First-principles data

Crystal, Symmetry, Method, Result
TaTi2Sb, P4_2/mmc, r²SCAN, unit cell volume 143.8 Å³; number of atoms in the cell 8
lithium tetrahydroberyllate, I-42d, PBE, unit cell volume 242.5 Å³; number of formula units Z 4
Zn4SSe3, Pm, PBE+D3, unit cell volume 176.2 Å³; number of formula units Z 1
double perovskite WCdBa2O6, -, r2SCAN+U, unit cell volume (Z = 4) 585.2 Å³; volume per atom 14.63 Å³
VCu2AuSe4, P-42m, HISS+SOC, unit cell volume 192.8 Å³; number of atoms in the cell 8; volume per atom 24.10 Å³
Mg2SO, P4/mmm, revTPSS, unit cell volume (4 atoms) 55.90 Å³
rubidium hexafluoroscandate, Fm-3m, SevenNet-0 (machine-learned potential), unit cell volume (Z = 4) 827.9 Å³
Pt2Ni3B2, C2/m, r²SCAN, unit cell volume (Z = 2) 146.4 Å³
CrSI, Pmmn, r²SCAN, unit cell volume (6 atoms) 161.5 Å³
GaSc3As4, P3m1, r²SCAN, unit cell volume 199.9 Å³; number of atoms in the cell 8
NpCdPb2O6, P2_1/c, r²SCAN, unit cell volume (Z = 2) 304.4 Å³; volume per atom 15.22 Å³
iron diantimonide, Pnnm, r²SCAN, unit cell volume 126.3 Å³; number of formula units Z 2